Calculated properties

SnCe2O6 (P-3m1) by MACE-MPA-0+D3(BJ) (machine-learned potential) => conventional cell volume (9 atoms) 113.7 Å³